{"formula": "Ir4Ge5 (chimney-ladder, tP36, P-4c2, Z = 4)", "source": "lab-measured", "volume of the unit cell [Å³]": 577}